compound & symmetry & system & functional & remark & result \\
\hline
CsRbTlSb & Imm2 & - & r2SCAN shifted to the HSE06 gap with spin–orbit coupling & - & refractive index at 589 nm (along a) 3.34; refractive index at 589 nm (along b) 2.13; refractive index at 589 nm (along c) 2.45 \\
CaSc5Zn6 & Immm & - & r²SCAN & - & plasma frequency 3.65 eV; rms Fermi velocity 3.92 ×10⁵ m/s; resistivity times mean free path 15.4 ×10⁻¹⁶ Ω m²; lowest plasma frequency 2.73 eV; highest plasma frequency 4.03 eV; resistivity times mean free path along best axis 12.8 ×10⁻¹⁶ Ω m² \\
Ag3SiF7 & Cm & - & r²SCAN & - & mean Bader basin volume (Ag) 18.7 Å³; mean Bader basin volume (Si) 2.3 Å³; mean Bader basin volume (F) 12.0 Å³ \\
Ba2Ge & Pnma & (100) face, terminated by Ba over Ba & r²SCAN & - & tensile surface stress averaged over directions 0.9 N/m \\
AlH2P3O10 & P21/c & - & r2SCAN shifted to the HSE06 gap & - & refractive index at 589 nm (at 27° from a) 1.55; refractive index at 589 nm (along b) 1.56; refractive index at 589 nm (at 50° from c) 1.57 \\
(C6H4O2)(C6I2F4) & P-1 & - & r2SCAN+rVV10 & - & distance to the next valence band 0.41 eV \\
half-Heusler FeTaSb & - & - & r²SCAN & - & electron effective mass 0.38 electron masses \\
B33 AlZr & - & - & r²SCAN & - & interband ε2 (3 eV) 14; interband ε2 (5 eV) 11 \\
bridgmanite (MgSiO3) & - & N substitutional on O, 8d site (0.2, 0.55, 0.7), growth conditions most favorable to the defect & r2SCAN with HSE06 band edges & - & formation energy with Fermi level at valence band top (charge 0) 2.60 eV; formation energy with Fermi level at valence band top (charge -1) 5.46 eV \\
TaV6 & I4/mmm & - & HSE06 & - & calculated band gap 0.0 eV \\
Sr2NiPt3Ge4 & P-4m2 & - & r²SCAN & - & reflectance (450 nm) 49 %; reflectance (550 nm) 56 %; reflectance (633 nm) 64 %; reflectance (650 nm) 66 % \\
MgCoSiO4 & Pnma & - & r2SCAN+U & - & bulk modulus 141 GPa \\
Mg3HgIr2Cu6 & R3m & - & BEEF-vdW & - & formation energy -0.1 eV per atom \\
ZrNi2Zn20 & Fd-3m & - & r²SCAN & - & bulk modulus 113 GPa \\
LaGaO3/K0.5Ag0.5NbO3 heterojunction on LaGaO3(001) & - & - & a dielectric-dependent hybrid with spin–orbit coupling & this method failed a lab check: barrier for electrons & electron barrier from the first layer into the second -2.63 eV \\
TiCo6Si4 & P-6m2 & under 2 GPa pressure & r²SCAN & - & volume 11 Å³ per atom \\